Calculated properties

At the PBEsol level, Au3In in P-6m2 shows a cell volume of 72.82 Å³ and a number of atoms in the cell of 4.

At the r2SCAN level, TaSc3O7 in C222_1 shows a cell volume of 512.6 Å³, a number of formula units Z of 4 and a volume per atom of 11.65 Å³.